| crystal | space group | functional | result |
|---|---|---|---|
| InSb2S4Cl | C2/m | r2SCAN0 | unit cell volume (Z = 4) 804.5 Å³ |
| Ag2 Al1 H5 | P4/mmm | r²SCAN | volume of the conventional unit cell 86.78 Å³; number of formula units Z 1; volume per atom 10.85 Å³ |
| Pa3 Sb5 V1 | P6₃/mcm | r2SCAN+rVV10 | volume of the unit cell (18 atoms) 448.6 Å³ |
| Ru2PtAl3 | Cmmm | HSE | unit cell volume (Z = 2) 160.2 Å³; volume per atom 13.35 Å³ |
| Cl6 Cr1 Mo1 | P3̄1m | GGA-PBE | cell volume V 254.5 Å³; number of atoms in the cell 8 |
| H2 Li1 N1 | Fddd | PBE+D3(BJ) | volume of the unit cell 472.6 Å³; number of formula units Z 16; volume per atom 7.384 Å³ |
| Ge1 N8 Si4 Zr1 | Pm | PET-OMat-S (machine-learned potential) | volume of the unit cell (Z = 1) 168.4 Å³ |
| cubic Li3Bi | Fm-3m | GGA-PBEsol | unit cell volume 298.9 Å³; number of atoms in the cell 16 |
| Pt2NiAg3 | C2/m | PET-OMat-S (machine-learned potential) | unit cell volume 187.8 Å³; number of atoms in the cell 12 |
| Ac1 Cr1 O3 | Pm3̄m | r2SCAN+U | unit cell volume (Z = 1) 61.15 Å³ |
| Al3 As2 P1 | I4̄m2 | SevenNet-0+D3(BJ) (machine-learned potential) | volume of the conventional unit cell (Z = 2) 262.4 Å³; volume per atom 21.87 Å³ |
| V2MoSi | P42/mmc | GGA-PBEsol | unit cell volume (8 atoms) 105.6 Å³ |